Bi2NiO6 in P312 was studied in r2SCAN+U, where its ρ equals 8.16 g/cm3 and its energy relative to the most stable decomposition products equals 92 meV per atom.